First-principles data

Calculations on Cu2SnSeS2 (space group Cc) with the study of doping limits (r2SCAN, against HSE06's band edges) yield a p-type doping limit above the valence-band top of -0.45 eV and a n-type doping limit below the conduction-band bottom of -0.263 eV.
With the study of doping limits (r2SCAN+rVV10, against HSE06's band edges), we obtain for SrCaTeSe (space group R3m) a p-type doping limit above the valence-band top of -0.53 eV, a n-type doping limit below the conduction-band bottom of -1.24 eV and a higher doping limit of -0.53 eV.